r2SCAN meta-GGA gives HfIrCuIn (space group F-43m) a cell volume V of 266.4 Å³ and a number of atoms in the cell of 16. HSEsol gives trigonal MgPd3Cu2 intermetallic (space group P-3m1, #164) a volume of the unit cell (6 atoms) of 81.60 Å³. DFT (PBEsol) gives Ba2RuTaO6 (space group P4/mmm) a conventional cell volume of 132.2 Å³ and a number of atoms in the cell of 10. HSE06 hybrid DFT predicts that hexagonal SrHgSn intermetallic (space group P6_3mc, #186) has a volume of the unit cell (Z = 2) of 174.8 Å³. BLYP gives K2O2 (space group Cmce) a volume of the unit cell (16 atoms) of 326.2 Å³ and a volume per atom of 20.39 Å³. r2SCAN meta-GGA predicts that hexagonal MoNi3Pt3 intermetallic (space group P6_3/m, #176) has a volume of the unit cell of 186.2 Å³, a number of formula units Z of 2 and a volume per atom of 13.30 Å³. MACE-MPA-0 (machine-learned potential) gives Ta3Al5 (space group Fmm2) a unit-cell volume of 529.7 Å³ and a number of formula units Z of 4. r2SCAN+rVV10 predicts that triclinic copper tin oxide Cu2Sn2O5 (space group P1, #1) has a unit cell volume of 829.4 Å³ and a number of formula units Z of 8. rVV10 predicts that WV3Se8 (space group Cm) has a volume of the unit cell of 501.4 Å³ and a number of formula units Z of 2. DFT (PBEsol) predicts that tetragonal strontium copper hafnium oxide SrCuHfO4 (space group I4mm, #107) has a unit cell volume (Z = 2) of 170.0 Å³. PET-MAD-S 1.6 (machine-learned potential) gives monoclinic calcium silver gallium nitride Ca2AgGaN (space group P2_1/m, #11) a volume of the conventional unit cell of 197.1 Å³ and a number of formula units Z of 2. r2SCAN meta-GGA gives orthorhombic tantalum vanadium titanium silicide Ta2VTiSi4 (space group Pmm2, #25) a unit cell volume of 119.1 Å³ and a number of formula units Z of 1.